Formula & Symmetry & Method & Result \\
\hline
tetragonal LaAgOS & #129 & r²SCAN & rms displacement along one axis at 0 K (Ag) 0.052 Å; rms displacement along one axis at 0 K (La) 0.034 Å; rms displacement along one axis at 0 K (O) 0.057 Å; rms displacement along one axis at 0 K (S) 0.055 Å \\
monoclinic MgTi₂O₂(PO₄)₂ & #14 & r²SCAN & rms displacement along one axis at 0 K (Mg) 0.051 Å; rms displacement along one axis at 0 K (Ti) 0.038 Å; rms displacement along one axis at 0 K (P) 0.038 Å; rms displacement along one axis at 0 K (O) 0.057 Å \\